r2SCAN run on tetragonal HgAgPd2 in No. 123 finished: volume of the unit cell (4 atoms) = 67.20 Å³, volume per atom = 16.80 Å³
revPBE run on rhombohedral ordered Ga0.4Al0.6Sb0.4As0.6 in No. 160 finished: volume of the unit cell (hexagonal axes, 30 atoms) = 811.6 Å³, volume per atom = 27.05 Å³
r2SCAN+rVV10 run on monoclinic MoNbInO7 in No. 11 finished: volume of the unit cell = 262.8 Å³, number of formula units Z = 2
r2SCAN run on wurtzite zinc oxide in No. 186 finished: volume of the unit cell = 47.24 Å³, number of atoms in the cell = 4
GFN1-xTB (tight binding) run on hexagonal Rh9Mo in No. 187 finished: volume of the unit cell (Z = 1) = 148.8 Å³
r2SCAN run on tetragonal CuNi5 in No. 123 finished: volume of the unit cell (Z = 1) = 63.90 Å³
SOGGA run on monoclinic GaIn5As2Sb4 in No. 5 finished: volume of the unit cell (Z = 2) = 743.5 Å³
r2SCAN run on TlPt(SO4)2 in C2/m finished: volume of the unit cell = 361.7 Å³, number of formula units Z = 2
PET-MAD-S 1.6 (machine-learned potential) run on Cu2BiSbS2F4 in Amm2 finished: volume of the unit cell = 346.6 Å³, number of formula units Z = 2, volume per atom = 17.33 Å³
B3LYP run on tetragonal Cd12Ge17B8O58 in No. 81 finished: volume of the unit cell = 1089 Å³, number of formula units Z = 1, volume per atom = 11.46 Å³
MACE-MPA-0 (machine-learned potential) run on MgCd2Zn3O6 in P3m1 finished: volume of the unit cell = 165.7 Å³, number of formula units Z = 1
MACE-MPA-0 (machine-learned potential) run on monoclinic VWTaTiC2 in No. 6 finished: volume of the unit cell = 151.3 Å³, number of atoms in the cell = 12
LAK run on tetragonal silica in No. 141 finished: volume of the unit cell = 103.0 Å³, number of atoms in the cell = 12
r2SCAN run on trigonal ScYLa2O6 in No. 156 finished: volume of the unit cell (10 atoms) = 144.2 Å³, volume per atom = 14.43 Å³
PET-OMat-S (machine-learned potential) run on orthorhombic AlAg3S4 in No. 42 finished: volume of the unit cell = 717.1 Å³, number of formula units Z = 4
r2SCAN run on trigonal PbTl2Pd2 in No. 164 finished: volume of the unit cell (Z = 1) = 113.0 Å³
r2SCAN+rVV10 run on rhombohedral ordered BaZr0.25Ti0.75O3 in No. 160 finished: volume of the unit cell (hexagonal axes) = 790.2 Å³, number of atoms in the cell = 60, volume per atom = 13.17 Å³
r2SCAN run on CaPd4Ag in F-43m finished: volume of the unit cell = 422.6 Å³, number of atoms in the cell = 24
PBEsol run on tetragonal CrNb5HfN7 in No. 107 finished: volume of the unit cell (Z = 2) = 291.3 Å³, volume per atom = 10.40 Å³
r2SCAN run on Cu4Zn2SnGeSe8 in Amm2 finished: volume of the unit cell (32 atoms) = 719.0 Å³, volume per atom = 22.47 Å³
MACE-MPA-0 (machine-learned potential) run on triclinic CuLu3O6 in No. 2 finished: volume of the unit cell = 123.5 Å³, number of formula units Z = 1
PBEsol run on tetragonal BiCa2Au2Sb in No. 115 finished: volume of the unit cell (6 atoms) = 155.4 Å³
r2SCAN run on orthorhombic RuN6C2 in No. 42 finished: volume of the unit cell = 599.0 Å³, number of atoms in the cell = 36, volume per atom = 16.64 Å³
r2SCAN run on monoclinic Al3Pt2Sr in No. 12 finished: volume of the unit cell = 686.9 Å³, number of atoms in the cell = 36, volume per atom = 19.08 Å³